First-principles data

| crystal | symmetry | case | method | result | observed |
|---|---|---|---|---|---|
| FeO | Fm-3m | - | DFT-LDA | elastic constant C33 460 GPa; elastic constant C44 84.8 GPa; elastic constant C66 84.9 GPa | C44 46 GPa (wüstite, single crystal) |
| LuSiNO2 | #74 | - | TM | computed VBM–CBM gap 2.20 eV | - |
| SrBe2MnF8 | #12 | - | HSE06 hybrid DFT | computed VBM–CBM gap 5.94 eV | - |
| bridgmanite (magnesium metasilicate) | #62 | - | r2SCAN meta-GGA | Mg-projected mean phonon frequency 319 1/cm; Si-projected mean phonon frequency 497 1/cm; O-projected mean phonon frequency 538 1/cm | - |
| V5Mn4Ga | #123 | - | r2SCAN meta-GGA | computed VBM–CBM gap 0.00 eV | - |
| Ga5SbAs4 | #82 | (120)-oriented surface | r2SCAN+rVV10 | specific surface energy 0.80 J m⁻² | - |
| HgGeS | P3m1 | +2.4% biaxial strain in the (0001) plane | HSE06 hybrid DFT | computed Eg (direct) 1.823 eV | - |
| FeIrCuZn | #119 | - | r2SCAN meta-GGA | size of the spin moment per iron atom with spin-orbit interaction included 3.19 μ_B | - |
| tetragonal tin monophosphide | - | - | r2SCAN meta-GGA | electronic density of states N(EF) with SO coupling 0.24 per eV per atom | - |
| MgHgS2 | #156 | (11-20)-oriented surface, top layer MgHgS2, then MgHgS2, from the bulk band edges | r2SCAN meta-GGA | E_vac − E_CBM 4.74 eV | - |
| TiPd8Cu2 | C2/m | - | r2SCAN meta-GGA | spectral reflectance R(λ) at 450 nm 64 %; spectral reflectance R(λ) at 550 nm 67 %; spectral reflectance R(λ) at 633 nm 70 %; spectral reflectance R(λ) at 650 nm 71 % | - |
| CsSb(SO4)2 | #19 | - | r2SCAN meta-GGA | Vzz(Cs) 2.32 ×10²¹ V/m²; Cs-site field-gradient asymmetry parameter 0.78; magnitude of e²qQ/h at the Cs site 0.192 MHz; highest pure quadrupole resonance frequency of cesium 0.038 MHz; Vzz(Sb) -24.4 ×10²¹ V/m²; Sb-site field-gradient asymmetry parameter 0.11 | - |